{"formula": "CoGe₂Y", "sg": "Cmcm", "xc": "r²SCAN", "room-temperature resistivity [μΩ·cm]": 21.0}
{"formula": "CuNaO₂Rb₄Se", "sg": "P4/mmm", "xc": "r2SCAN+rVV10", "valence-band hole effective mass within the ab plane [mₑ]": 3.0}
{"formula": "B in place of Si at the interface of ZrSi2(010) on Si(001)", "case": "1.69×10¹⁴ per cm²", "xc": "r²SCAN", "remark": "the contact is strongly strained; a lone dopant may differ; an idealized interface; this method failed its lab check", "E(Si site, bulk ZrSi₂) − E(main interface site) [eV]": 0.68}
{"formula": "Ba₃Bi₆PbSe₁₃", "sg": "P2₁/m", "measured": "density 7.081 g/cm³ (monoclinic, 168 K, X-ray density from cell)", "xc": "r2SCAN+rVV10", "ΔE_hull [meV atom⁻¹]": 0.0, "cohesive energy [eV per atom]": 3.63, "calculated density [g/cc]": 6.96, "formation enthalpy with spin-orbit coupling [eV per atom]": -0.936}
{"formula": "Sc2TiRh5B2", "sg": "P4/mbm", "case": "holes", "xc": "r2SCAN + SOC", "remark": "The undoped crystal's own electrons and holes change the coefficient by 10 μV/K or more up to 10²¹ per cm³ at 300 K, up to 10²¹ at 600 K and up to 10²¹ at 900 K, and the second set's often at heavier doping and lower temperature too. Those values, of which some even have their sign reversed, hang on the overlap, and on giving electrons and holes the same relaxation time. r2SCAN can close a real gap", "Seebeck coefficient at room temperature and a carrier concentration of 1e+18 cm⁻³ [uV/K]": -6, "Seebeck coefficient at room temperature and a carrier concentration of 1e+19 cm⁻³ [uV/K]": -6, "Seebeck coefficient at room temperature and a carrier concentration of 1e+20 cm⁻³ [uV/K]": -6, "Seebeck coefficient at room temperature and a carrier concentration of 1e+21 cm⁻³ [uV/K]": -4}
{"formula": "SeTl(210) slab", "sg": "Fm3̄m", "xc": "r2SCAN+rVV10", "vacuum work function [eV]": 4.83}
{"formula": "Nb₇Zr", "sg": "R3̄m", "xc": "the RPA on formation and cohesion (on r2SCAN's orbitals)", "cohesive energy in the random-phase approximation [eV per atom]": 6.79}
{"formula": "CaIr₅Sc₄", "sg": "P4/mmm", "xc": "r²SCAN", "absorption cross section per unit volume of a small sphere in water from 400 to 700 nm [μm²/μm³]": 26, "absorption cross section per unit volume of a small sphere in water from 700 to 1350 nm [μm²/μm³]": 3.6}